When BiS (space group Cm, monoclinic) is calculated with r2SCAN+rVV10, the elastic constant (C46) is -0.7 GPa.

We ran r2SCAN on LaAgAu4Ga2 (space group R-3m, rhombohedral) and found that its elastic constant (C11) is 151 GPa, its elastic constant (C12) is 87.9 GPa, its elastic constant (C13) is 77.7 GPa, its elastic constant (C33) is 100 GPa, its elastic constant (C44) is 29.4 GPa and its elastic constant (C14) is -19.3 GPa.

We ran r2SCAN+U on CaFeTi2O6 (space group P4_2/nmc, tetragonal) and found that its elastic constant (C11) is 383 GPa, its elastic constant (C12) is 124 GPa, its elastic constant (C13) is 126 GPa, its elastic constant (C33) is 355 GPa, its elastic constant (C44) is 106 GPa and its elastic constant (C66) is 111 GPa.

We ran r2SCAN on TiSn2O4 (space group P4_2/mbc, tetragonal) and found that its elastic constant (C11) is 84.3 GPa, its elastic constant (C12) is 84.0 GPa, its elastic constant (C13) is 37.1 GPa, its elastic constant (C33) is 188 GPa, its elastic constant (C44) is 23.6 GPa and its elastic constant (C66) is 47.8 GPa.

We ran r2SCAN+rVV10 on C13H14Co (space group Pc, monoclinic) and found that its elastic constant (C46) is 2.9 GPa.

We ran r2SCAN+rVV10 on CdZnTeSe (space group R3m, rhombohedral) and found that its elastic constant (C11) is 74.5 GPa, its elastic constant (C12) is 34.8 GPa, its elastic constant (C13) is 35.1 GPa, its elastic constant (C33) is 95.6 GPa, its elastic constant (C44) is 16.0 GPa and its elastic constant (C14) is -6.7 GPa.

When ReO2F3 (space group P2_1/c, monoclinic) is calculated with r2SCAN+rVV10, the elastic constant (C46) is 1.9 GPa.

We ran r2SCAN on Bi6MgO4(PO4)4 (space group P-1, triclinic) and found that its elastic constant (C44) is 58.6 GPa, its elastic constant (C55) is 42.6 GPa, its elastic constant (C66) is 23.8 GPa, its elastic constant (C14) is 2.3 GPa, its elastic constant (C15) is -10.2 GPa and its elastic constant (C16) is -0.1 GPa.

We ran r2SCAN+rVV10 on Cd2Ge2As3P (space group C2) and found that its elastic constant (C44) is 41.9 GPa, its elastic constant (C55) is 27.5 GPa, its elastic constant (C66) is 45.1 GPa, its elastic constant (C15) is -13.9 GPa, its elastic constant (C25) is 1.4 GPa and its elastic constant (C35) is 9.2 GPa.

We ran r2SCAN+rVV10 on C22H10Br2F4 (space group P-1, triclinic) and found that its elastic constant (C24) is 0.0 GPa, its elastic constant (C25) is -0.1 GPa, its elastic constant (C26) is 0.6 GPa, its elastic constant (C34) is 5.6 GPa, its elastic constant (C35) is 7.0 GPa and its elastic constant (C36) is 1.0 GPa.

We ran r2SCAN on Lu2Ge2O7 (space group C2/m, monoclinic) and found that its elastic constant (C46) is 20.5 GPa.

When Cu3Au2Zn4 (space group C2/m, monoclinic) is calculated with r2SCAN, the elastic constant (C44) is 60.1 GPa, the elastic constant (C55) is 31.6 GPa, the elastic constant (C66) is 59.4 GPa, the elastic constant (C15) is 22.2 GPa, the elastic constant (C25) is -3.6 GPa and the elastic constant (C35) is -17.8 GPa.

When Co13Ga3 (space group Amm2) is calculated with r2SCAN, the elastic constant (C11) is 246 GPa, the elastic constant (C12) is 165 GPa, the elastic constant (C13) is 144 GPa, the elastic constant (C22) is 225 GPa, the elastic constant (C23) is 172 GPa and the elastic constant (C33) is 236 GPa.

When Ba2AlGeP (space group P2_1/m, monoclinic) is calculated with r2SCAN+rVV10, the elastic constant (C46) is -2.6 GPa.

When ScIr4Sn6 (space group I-42m, tetragonal) is calculated with r2SCAN, the elastic constant (C11) is 236 GPa, the elastic constant (C12) is 88.6 GPa, the elastic constant (C13) is 92.3 GPa, the elastic constant (C33) is 245 GPa, the elastic constant (C44) is 61.5 GPa and the elastic constant (C66) is 37.1 GPa.

We ran r2SCAN on Y3Mg3IrCuAu (space group P-6, hexagonal) and found that its elastic constant (C11) is 100 GPa, its elastic constant (C12) is 52.6 GPa, its elastic constant (C13) is 68.0 GPa, its elastic constant (C33) is 100 GPa and its elastic constant (C44) is 33.6 GPa.

We ran r2SCAN on BaPd2BiAs (space group P2_1/m, monoclinic) and found that its elastic constant (C11) is 107 GPa, its elastic constant (C13) is 56.4 GPa, its elastic constant (C23) is 50.7 GPa and its elastic constant (C33) is 104 GPa.

We ran r2SCAN on HfZr2TiCu2 (space group P4mm, tetragonal) and found that its elastic constant (C11) is 190 GPa, its elastic constant (C12) is 69.1 GPa, its elastic constant (C13) is 100 GPa, its elastic constant (C33) is 167 GPa, its elastic constant (C44) is 64.1 GPa and its elastic constant (C66) is 43.5 GPa.

We ran r2SCAN+rVV10 on C12H22N2O2S2 (space group P-1, triclinic) and found that its elastic constant (C11) is 23.8 GPa, its elastic constant (C12) is 10.0 GPa, its elastic constant (C13) is 7.1 GPa, its elastic constant (C22) is 18.7 GPa, its elastic constant (C23) is 6.0 GPa and its elastic constant (C33) is 49.3 GPa.

When YAgMo2O8 (space group C2/m, monoclinic) is calculated with r2SCAN, the elastic constant (C11) is 162 GPa, the elastic constant (C12) is 72.6 GPa, the elastic constant (C13) is 82.9 GPa, the elastic constant (C22) is 168 GPa, the elastic constant (C23) is 86.8 GPa and the elastic constant (C33) is 178 GPa.

We ran r2SCAN on AgAs2 (space group P2_1/c, monoclinic) and found that its elastic constant (C11) is 80.8 GPa, its elastic constant (C12) is 46.8 GPa, its elastic constant (C13) is 45.5 GPa, its elastic constant (C22) is 88.9 GPa, its elastic constant (C23) is 40.8 GPa and its elastic constant (C33) is 79.6 GPa.

We ran r2SCAN on YAg6Zn6 (space group Immm, orthorhombic) and found that its elastic constant (C44) is 21.5 GPa, its elastic constant (C55) is 21.9 GPa and its elastic constant (C66) is 23.9 GPa.

When Mg2Zn2In3 (space group Cmmm, orthorhombic) is calculated with r2SCAN, the elastic constant (C11) is 87.0 GPa, the elastic constant (C12) is 39.9 GPa, the elastic constant (C13) is 34.6 GPa, the elastic constant (C22) is 86.4 GPa, the elastic constant (C23) is 53.5 GPa and the elastic constant (C33) is 46.5 GPa.

When Mg2Sc3CrS8 (space group R-3m, rhombohedral) is calculated with r2SCAN, the elastic constant (C11) is 126 GPa, the elastic constant (C12) is 59.2 GPa, the elastic constant (C13) is 48.9 GPa, the elastic constant (C33) is 130 GPa, the elastic constant (C44) is 25.0 GPa and the elastic constant (C14) is 9.5 GPa.